* Ba2FeSbS5 (space group Pnma), (011) surface, ending in BaS over SbS2, from the bulk band edges: r2SCAN+rVV10 conduction band minimum below the vacuum level 3.24 eV
* ordered Mg₀.₅Cd₀.₅Se₀.₅Te₀.₅ (11-20) (space group No. 160), 4.4 Å thick layer: hybrid DFT (HSE06) conduction band minimum below the vacuum level 3.08 eV
* In₄Te₃ (010) (space group No. 58), Te-terminated, with In, In and Te beneath, from the bulk band edges: r2SCAN+rVV10 conduction band minimum below the vacuum level 4.16 eV
* WTiO₄ (100) (space group No. 18), 9.3 Å thick layer: HSEsol conduction band minimum below the vacuum level 5.23 eV
* Ru2Ge3 (space group P-4c2), (100) surface, ending in Ge over 2 Ru, from the bulk band edges: DFT (r2SCAN) conduction band minimum below the vacuum level 4.12 eV
* BaCN2 (space group R-3c), (41-50) surface, ending in N over BaC (out of BaCN), half a plane of N, Ba, C, N (out of BaCN), BaC and N, from the bulk band edges: hybrid DFT (HSE06) conduction band minimum below the vacuum level 1.48 eV
* La₂SnO₂S₃ (011) (space group No. 62), La-terminated, with S beneath, from the bulk band edges: hybrid DFT (HSE06) conduction band minimum below the vacuum level 2.70 eV
* MgGa₂SiAs₄ (110) (space group No. 121), As-terminated, with 2 Ga beneath, from the bulk band edges: hybrid DFT (HSE06) conduction band minimum below the vacuum level 4.06 eV
* C₆H₁₆Ag₂Cl₄N₂ (100) (space group No. 14), Ag-terminated, with Cl beneath, from the bulk band edges: r2SCAN+rVV10 conduction band minimum below the vacuum level 3.28 eV
* MgMn₂Se₃ (101) (space group No. 71), MnSe-terminated, with MgSe beneath, from the bulk band edges: hybrid DFT (HSE06) conduction band minimum below the vacuum level 2.94 eV
* RbSbO2 (space group C2/c), (010) surface, ending in Rb over Sb, from the bulk band edges: hybrid DFT (HSE06) conduction band minimum below the vacuum level 1.05 eV
* ordered Hf₀.₈₇₅Zr₀.₁₂₅O₂ (001) (space group No. 2), terminated by 2 O, with HfZr beneath, from the bulk band edges: DFT (r2SCAN) conduction band minimum below the vacuum level 2.38 eV
* LaF₃ (10-11) (space group No. 194), F-terminated, with 2 F beneath, from the bulk band edges: DFT (r2SCAN) conduction band minimum below the vacuum level 1.89 eV
* thortveitite-type In₂Si₂O₇ (001), terminated by half a layer of In, with 2 O beneath, from the bulk band edges: DFT (r2SCAN) conduction band minimum below the vacuum level 4.51 eV
* PbZnSeTe, nanosheet, two monolayers in the same orientation, selenium above zinc: v2-sregTM (remark: doubtful) conduction band minimum below the vacuum level 4.30 eV
* Ni3GeS4 (space group C2), (100) surface, ending in NiGe over S, from the bulk band edges: DFT (r2SCAN) conduction band minimum below the vacuum level 4.48 eV
* AuSb2F12 (space group P-1), (101) surface, ending in 2 F over F, from the bulk band edges: hybrid DFT (HSE06) conduction band minimum below the vacuum level 7.03 eV
* ordered Mg₀.₇₅Cd₀.₂₅Te (110) (space group No. 215), Mg₂Te₂-terminated, with MgCdTe₂ beneath, from the bulk band edges: hybrid DFT (HSE06) conduction band minimum below the vacuum level 3.43 eV
* NpSeO₅, N atom occupying an O lattice site (N_{O}) (site 3 of 3) in a sheet, doped with 10% nitrogen: hybrid DFT (HSE06) (remark: doubtful) conduction band minimum below the vacuum level 5.03 eV
* Cs₂CeCl₆ (0001) (space group No. 164), 6.0 Å thick layer: hybrid DFT (HSE06) conduction band minimum below the vacuum level 4.38 eV
* BaBOF3 (space group P21/c), (010) surface, ending in F over Ba, from the bulk band edges: hybrid DFT (HSE06) conduction band minimum below the vacuum level -0.28 eV
* ordered BeGeAs₀.₅P₁.₅ (11-1) (space group No. 5), BeP-terminated, with GeP beneath, from the bulk band edges: DFT (r2SCAN) conduction band minimum below the vacuum level 4.36 eV
* high-temperature clinoenstatite (MgSiO₃), (110)-oriented surface, O-terminated, with Mg beneath, from the bulk band edges: hybrid DFT (HSE06) conduction band minimum below the vacuum level 2.17 eV
* PdSiSe₃ (20-1) (space group No. 12), Se-terminated, with Pd beneath, from the bulk band edges: r2SCAN+rVV10 conduction band minimum below the vacuum level 4.62 eV
* half-Heusler ScNiBi (111), Sc-terminated, with Ni beneath, from the bulk band edges: DFT (r2SCAN) conduction band minimum below the vacuum level 3.05 eV
* GdO₂ (110) (space group No. 12), O-terminated, with Gd beneath, from the bulk band edges: hybrid DFT (HSE06) conduction band minimum below the vacuum level 0.07 eV
* K2Pb2Ge2O7 (space group P-3), (10-10) surface, 10.0 Å film: DFT (r2SCAN) conduction band minimum below the vacuum level 2.14 eV
* La2PAs (space group R-3m), (11-20) surface, 8.5 Å film: LDA+SOC conduction band minimum below the vacuum level 3.46 eV
* Ba3Y2O6 (space group I4/mmm), (001) surface, ending in O over Ba, from the bulk band edges: hybrid DFT (HSE06) conduction band minimum below the vacuum level 1.00 eV
* Pb2SnS3, (100) film, about 8 Å thick ({110} on the underlying cubic axes), with Zn for the outermost Pb: vdW-DF-cx conduction band minimum below the vacuum level 4.25 eV
* CaIn2HfO6 (space group R3), (10-14) surface, ending in O over 2 O, from the bulk band edges: DFT (r2SCAN) conduction band minimum below the vacuum level 3.91 eV
* In₂Se₃ (10-10) (space group No. 164), terminated by Se (out of InSe), with In (out of InSe) and Se beneath, from the bulk band edges: r2SCAN+rVV10 conduction band minimum below the vacuum level 5.88 eV [expt.: In2Se3 (α): surface electron affinity = 3.6 eV (nanostructure, 57 nm thick nanosheet)]